Calculated properties

tetragonal Ba2Sr2Ga12Al3In (I4mm) by r²SCAN → mixing energy relative to BaSrGa6Al2 and BaSrGa6In2 in the P4mm structure -0.782 meV per atom